Computed values

CdS (P63mc), F on S's site, site 2a at 0 0 0.13, in the growth that favours it most
functional: r2SCAN+rVV10 with HSE06 band edges
remark: further charges may be stable
ΔEf(q = +1) with the Fermi energy at the VBM: -0.59 eV
ΔEf(q = -1) with the Fermi energy at the VBM: 3.43 eV